Calculated properties

AlI₃Cl₆ (C2/c, monoclinic) by PBE0 → band gap by PBE0 3.37 eV